Simulation summary

When tetragonal Y3Co2Zn [P4/mmm] is calculated with PBEsol+DMFT, the electronic heat capacity coefficient γ is 23.394 mJ/(mol K²).
We ran r²SCAN on triclinic Dy2Cu(SO4)2(TeO3)2 [P-1] and found that its isochoric heat capacity (50 K) is 76 J/(mol K), its isochoric heat capacity (100 K) is 178 J/(mol K), its isochoric heat capacity (200 K) is 298 J/(mol K), its isochoric heat capacity (298 K) is 370 J/(mol K), its isochoric heat capacity (600 K) is 466 J/(mol K) and its isochoric heat capacity (1000 K) is 500 J/(mol K).
We ran r2SCAN+rVV10 on rhombohedral Y8Sb3AsTe4 [R-3m] and found that its energy above hull is 12 meV/atom, its cohesive energy is 5.09 eV/atom, its states at Fermi level is 0.41 per eV per atom, its unenhanced Sommerfeld coefficient is 15.4 mJ/(mol K²), its density is 6.02 g/cm³ and its formation energy with spin-orbit coupling is -1.576 eV/atom.
When cubic La3Ti4O12 [Im-3] is calculated with r2SCAN, harmonic, at constant volume, the harmonic heat capacity at 298 K by r2SCAN is 376 J/(mol K).
When orthorhombic SrCa2In2Ge [Cmcm] is calculated with r²SCAN, the energy above hull is 60 meV/atom, the cohesive energy is 3.05 eV/atom, the states at Fermi level is 0.36 per eV per atom, the unenhanced Sommerfeld coefficient is 5.04 mJ/(mol K²) and the density is 4.27 g/cm³.
When rhombohedral BiAlO3 [R3c] is calculated with r²SCAN, the mean linear thermal expansion coefficient at 300 K is 7.271 10⁻⁶/K, the mean Grüneisen parameter at 300 K is 1.049, the heat capacity at constant pressure at 300 K is 95.30 J/(mol K) and the entropy at 298.15 K is 98.10 J/(mol K).
We ran r²SCAN on orthorhombic La6PdGa3 [Pnnm] and found that its energy above hull is 91 meV/atom, its cohesive energy is 4.14 eV/atom, its states at Fermi level is 0.82 per eV per atom, its unenhanced Sommerfeld coefficient is 19.3 mJ/(mol K²) and its density is 6.55 g/cm³.
When W4MoC4 [I4/m] is calculated with PBEsol+DMFT, the electronic heat capacity coefficient γ is 12.672 mJ/(mol K²).
When orthorhombic KNbWO6 [Ima2] is calculated with self-consistent phonons (a learned potential corrected by r2SCAN+U, on DFT's structure as the potential relaxed it when warm), the anharmonicity σ, without zero-point motion, at 600 K by SCPH in a potential corrected to r2SCAN+U is 0.41, the static frequency of the softest mode that doubles the cell at 600 K by SCPH in a potential corrected to r2SCAN+U is 21 cm⁻¹, the static frequency of the lowest optical mode at Γ at 600 K by SCPH in a potential corrected to r2SCAN+U is 22 cm⁻¹, the static frequency of the lowest optical mode at Γ, if it's polar, at 600 K by SCPH in a potential corrected to r2SCAN+U is 22 cm⁻¹, the lowest static frequency in the superlattice at 600 K by SCPH in a potential corrected to r2SCAN+U is 21 cm⁻¹ and the vibrational entropy at 600 K by SCPH in a potential corrected to r2SCAN+U is 331.2 J/(mol K).
When Y3Rh9Ga3Si2 [P-62m] is calculated with r²SCAN, the energy above hull is 0.0 meV/atom, the cohesive energy is 5.60 eV/atom, the states at Fermi level is 0.39 per eV per atom, the unenhanced Sommerfeld coefficient is 15.5 mJ/(mol K²) and the density is 9.07 g/cm³.
We ran r²SCAN on tetragonal ordered Ga0.5Al0.5Sb [P-4m2] and found that its entropy at 298.15 K is 70.06 J/(mol K).
We ran r²SCAN on tetragonal Ba2Au3ZnSn4 [P-4m2] and found that its energy above hull is 0.0 meV/atom, its cohesive energy is 3.49 eV/atom, its states at Fermi level is 0.37 per eV per atom, its unenhanced Sommerfeld coefficient is 8.6 mJ/(mol K²), its density is 8.94 g/cm³ and its formation energy with spin-orbit coupling is -0.615 eV/atom.